r2SCAN+rVV10 predicts that TlCs2SbBr6 [P21/c] has a nearest-neighbour Sb–Br distance of 2.80 Å, a nearest-neighbour Tl–Br distance of 3.15 Å and a nearest-neighbour Cs–Br distance of 3.61 Å.

DFT-r2SCAN predicts that RaPbB2O6 [R-3] has a nearest-neighbour B–O distance of 1.38 Å, a nearest-neighbour Pb–O distance of 2.17 Å and a nearest-neighbour Ra–O distance of 2.78 Å.